{"compound": "tetragonal Ge3Si", "space_group": "No. 115", "method": "vdW-DF-cx", "formation energy per atom [eV per atom]": 0.02}
{"compound": "hexagonal osmium diboride", "method": "GGA-PBE", "formation energy per atom [eV per atom]": -0.20}
{"compound": "ScRuSi", "space_group": "P-62m", "method": "GGA-PBE", "formation energy per atom [eV per atom]": -0.91}
{"compound": "trigonal Li3Be2Al2F13", "space_group": "No. 149", "method": "r2SCAN meta-GGA", "formation energy per atom [eV per atom]": -3.49}
{"compound": "monoclinic Nd2MnMoO6", "space_group": "No. 14", "method": "r2SCAN+U", "formation energy per atom [eV per atom]": -2.93}
{"compound": "orthorhombic Lu2ZrS4", "space_group": "No. 65", "method": "r2SCAN meta-GGA", "formation energy per atom [eV per atom]": -2.11}
{"compound": "beta-tantalum hemihydride", "method": "r2SCAN+rVV10", "formation energy per atom [eV per atom]": -0.20, "expt.": "Ta2H (phase not stated): formation enthalpy -32.6 kJ/mol (single crystal, 298 K)"}
{"compound": "hexagonal ThPo", "space_group": "No. 187", "method": "GGA-PBEsol", "formation energy per atom [eV per atom]": -0.71}